ordered KTa0.5Nb0.5O3 in Pm, no. 6 by DFT (PBEsol) -> volume of the conventional unit cell (10 atoms) 127.5 Å³
ordered Cd0.25Zn0.5Hg0.25Se in I-4, no. 82 by DFT (PBEsol) -> unit-cell volume 404.4 Å³, number of atoms in the cell 16
Sr2SnF8 in C2/m, no. 12 by DFT (r2SCAN) -> unit cell volume 347.0 Å³, number of atoms in the cell 22, volume per atom 15.77 Å³
Rb2BaCeS4 in Imma by r²SCAN+rVV10 -> volume of the unit cell (32 atoms) 988.8 Å³
Sr3Nb2As4 in P2_1/c, no. 14 by DFT (r2SCAN) -> unit-cell volume (Z = 2) 485.1 Å³
wurtzite zinc oxide by Tersoff (force field) -> unit cell volume 47.17 Å³, number of atoms in the cell 4
full-Heusler Ni2ZrSn by PBE0 -> unit-cell volume (16 atoms) 244.5 Å³, volume per atom 15.28 Å³
SrCaPd2O6 in Amm2, no. 38 by DFT (PBEsol) -> unit-cell volume 231.3 Å³, number of formula units Z 2
SrAuBi2 in Cmcm, no. 63 by r²SCAN+rVV10 -> cell volume V (32 atoms) 965.8 Å³
NbMo in R-3m by DFT (PBEsol) -> conventional cell volume (hexagonal axes) 100.6 Å³, number of atoms in the cell 6, volume per atom 16.77 Å³
KNaMn2Fe2As4 in Cmm2, no. 35 by DFT (PBEsol) -> volume of the unit cell 365.9 Å³, number of formula units Z 2, volume per atom 18.30 Å³
TcB3O8 in P2_12_12_1, no. 19 by r²SCAN+rVV10 -> unit cell volume (48 atoms) 683.5 Å³
Zn4SeS3 in P-43m by DFT (PBEsol) -> unit cell volume 160.0 Å³, number of formula units Z 1
KRhS2 in P-3m1, no. 164 by DFT (r2SCAN) -> cell volume 80.90 Å³, number of atoms in the cell 4
CoMnF8 in P-1, no. 2 by DFT (r2SCAN) -> cell volume V 119.2 Å³, number of atoms in the cell 10, volume per atom 11.92 Å³
BaBe2B2O6 in P4_2/nmc, no. 137 by DFT (r2SCAN) -> volume of the conventional unit cell 443.5 Å³, number of formula units Z 4